When tetragonal Sr2AlHO3 [I4mm] is calculated with HSE06 hybrid DFT, the computed band gap is 5.25 eV. When orthorhombic TlIn4I5(100) surface [Immm] (t_film = 7.2 Å) is calculated with HSE06 hybrid DFT, the computed band gap is 1.83 eV.